DFT results

| crystal | symmetry | case | theory | remark | result |
|---|---|---|---|---|---|
| kyawthuite (BiSbO₄) | - | - | B3LYP | - | calculated band gap 4.23 eV |
| Sc₂GeP | R3̄m | - | r2SCAN meta-GGA | - | unscreened plasma energy of free electrons 4.19 eV; least unscreened plasma energy over polarisations 2.46 eV; lowest plasmon 16.84 eV; interband onset 0.34 eV; sunlight absorbed by an opaque piece 49 %; daylight through a 10 nm film 32 % |
| MnIn4 | Im-3m | - | r2SCAN meta-GGA | - | formation energy -0.04 eV/atom |
| Fe2Pd8Pt | C2/m | - | r2SCAN meta-GGA | - | field gradient Vzz (Fe) -1.55 ×10²¹ V/m²; field gradient's asymmetry (Fe) 0.61 |
| Fe₁₁Ti₅O₂₄ | P1 | - | r2SCAN+U | - | electron density of states mass 10 m_e; effective density of conduction states at 300 K 8.5e+20 per cm³; distance to the next conduction band of its spin 0.01 eV; distance to the conduction bottom of the other spin 0.35 eV; hole density of states mass 17 m_e; effective density of valence states at 300 K 1.8e+21 per cm³ |
| ZrAuSn₂ | P4/mmm | - | r2SCAN meta-GGA | - | field gradient Vzz (Zr) -0.21 ×10²¹ V/m²; field gradient's asymmetry (Zr) 0.00; quadrupole coupling size (Zr) 0.873 MHz; highest NQR line (Zr) 0.262 MHz; field gradient Vzz (Sn) 22.3 ×10²¹ V/m²; field gradient's asymmetry (Sn) 0.02 |
| Hf₂WPt | P4/mmm | - | HSE06 hybrid DFT | - | elastic Debye temperature 262.6 K |
| ZnTiN₂ | Pna2₁ | holes | r2SCAN + SOC | - | Seebeck coefficient at 900 K (doping 1e+18 per cm³) 830 μV/K; Seebeck coefficient at 900 K (doping 1e+19 per cm³) 631 μV/K; Seebeck coefficient at 900 K (doping 1e+20 per cm³) 433 μV/K; Seebeck coefficient at 900 K (doping 1e+21 per cm³) 240 μV/K |
| CsHSeO₄ | P2₁/c | (100) face | r2SCAN meta-GGA | - | surface energy 0.11 J/m2 |
| Cu7Si | Fm-3m | -0.5% uniaxial strain along [110] | r2SCAN meta-GGA | without LO-TO splitting | highest zone-center phonon frequency 290 cm-1 |
| AgVSe₂ | Pbcm | - | r2SCAN shifted to the HSE06 gap | - | refractive index at long wavelengths 3.44; electronic permittivity 11.8; refractive index at 589 nm 2.89; birefringence at long wavelengths 0.216; birefringence at 589 nm 1.159; onset of direct absorption at 1 per μm 1.41 eV |
| SnVO(PO4) | P-1 | (001) surface, ending in SnO over O | r2SCAN+U | - | surface energy 0.67 J/m2 |